Ba3Ga2Al3 (P63/mmc)
functional: r2SCAN+rVV10
max. eigenvalue of the ωp tensor: 2.73 eV
plasma frequency anisotropy (ωp,max − ωp,min): 0.34 eV

monoclinic La3Ge3Br2 (C2/m)
functional: r2SCAN+rVV10
max. eigenvalue of the ωp tensor: 2.77 eV
middle plasma frequency divided by the lowest: 1.8

Ca2Pd2H5 (P4/mmm)
functional: r2SCAN+rVV10
max. eigenvalue of the ωp tensor: 5.63 eV
plasma frequency anisotropy (ωp,max − ωp,min): 2.80 eV

orthorhombic Pt2Li5 (Cmmm)
functional: r2SCAN+rVV10
max. eigenvalue of the ωp tensor: 8.22 eV
plasma frequency anisotropy (ωp,max − ωp,min): 4.52 eV

orthorhombic In2CdPt2Pd (Cmmm)
functional: r2SCAN+rVV10
max. eigenvalue of the ωp tensor: 8.29 eV
plasma frequency anisotropy (ωp,max − ωp,min): 4.45 eV

Nb2Au3Cd2 (I4/mmm)
functional: r2SCAN+rVV10
max. eigenvalue of the ωp tensor: 5.82 eV
plasma frequency anisotropy (ωp,max − ωp,min): 1.17 eV

orthorhombic Pb5TaHfTe (Pmmn)
functional: r2SCAN+rVV10
max. eigenvalue of the ωp tensor: 5.81 eV
plasma frequency anisotropy (ωp,max − ωp,min): 4.59 eV

hexagonal Au2Pt3Ca5As5 (P-6m2)
functional: r2SCAN+rVV10
max. eigenvalue of the ωp tensor: 4.99 eV
plasma frequency anisotropy (ωp,max − ωp,min): 3.72 eV